AM05 predicts that α′-FeCo has a total spin moment per formula unit of 4.46 μB.

WC predicts that Mn₂Ir₃Zn in P4/mmm, #123 (remark: not the ground state) has a M_tot per f.u. of 1.49 Bohr magnetons.